When V_O in Ag2WO4 (silver tungstate) (Pnnm) (Wyck. 8h, x/a = 0.19, y/b = 0.42, z/c = 0.26) is calculated with r²SCAN with HSE06 band edges (remark: further charges may be stable), the unpaired electrons (charge +2) is 0.00, the unpaired electrons (charge 0) is 0.00 and the unpaired electrons (charge -1) is 1. We ran r²SCAN+rVV10 with HSE06 band edges on Eu_Na in Na2AuSb (Cmcm) (remark: further charges may be stable) and found that its unpaired electrons (charge +1) is 7.